compound & space group & functional & plasma frequency [eV] & rms Fermi velocity [×10⁵ m/s] & resistivity times mean free path [×10⁻¹⁶ Ω m²] & lowest plasma frequency [eV] & highest plasma frequency [eV] & resistivity times mean free path along best axis [×10⁻¹⁶ Ω m²] \\
\hline
orthorhombic NdNiSi₂ & Cmcm, No. 63 & r2SCAN & 4.60 & 5.84 & 14.7 & 3.58 & 5.17 & 12.1 \\
hexagonal Mg₆HgCd₂ & P6̄2m, No. 189 & r2SCAN & 5.45 & 9.32 & 16.6 & 5.24 & 5.85 & 15.1 \\
monoclinic Ni₈ZnSi₂ & C2/m, No. 12 & r2SCAN & 4.13 & 3.46 & 10.8 & 3.90 & 4.38 & 10.0 \\
tetragonal Hf₂ZnSb₃ & P4̄m2, No. 115 & r2SCAN & 3.94 & 5.49 & 18.7 & 2.58 & 4.47 & 15.0 \\
monoclinic In₅Sn₂Bi₄ & P2/m, No. 10 & r²SCAN+rVV10 & 4.88 & 8.50 & 19.6 & 3.45 & 5.97 & 13.2 \\
LaYS2 & P4/mmm & r2SCAN & 6.07 & 7.58 & 11.1 & 6.05 & 6.12 & 10.8 \\
tetragonal ScNiIr₂ & P4/mmm, No. 123 & r2SCAN & 5.98 & 5.08 & 7.48 & 5.08 & 6.39 & 6.67 \\
orthorhombic HfRuAl & Cmcm, No. 63 & r2SCAN & 4.67 & 5.29 & 12.8 & 3.76 & 5.81 & 9.52 \\
tetragonal Mg₅Rh₄Cu & P4/mmm, No. 123 & r2SCAN & 5.64 & 6.80 & 11.0 & 5.50 & 5.71 & 10.1 \\
tetragonal Y₅Ag₂Sb & I4/mcm, No. 140 & r2SCAN & 2.10 & 2.31 & 27.9 & 1.90 & 2.44 & 22.0 \\
monoclinic Pt₄SnGe & C2/c, No. 15 & r2SCAN & 5.23 & 9.91 & 18.5 & 4.62 & 5.54 & 16.4 \\
tetragonal IrCuIn₄ & P4/mmm, No. 123 & r2SCAN & 6.72 & 9.06 & 10.4 & 6.31 & 6.92 & 9.78 \\
orthorhombic Ni₆Co₃S₈ & Imm2, No. 44 & r2SCAN & 2.26 & 2.13 & 22.9 & 2.15 & 2.33 & 21.8 \\
tetragonal Ta₂NbW₅ & I4/mmm, No. 139 & r2SCAN & 6.95 & 8.68 & 9.38 & 6.30 & 7.25 & 8.67 \\
tetragonal La₂TiRh₄As₃ & P4̄m2, No. 115 & r2SCAN & 1.87 & 1.94 & 31.8 & 1.82 & 1.89 & 30.5 \\
orthorhombic LaNi & Pnma, No. 62 & r2SCAN & 2.92 & 3.14 & 19.8 & 2.38 & 3.59 & 13.2 \\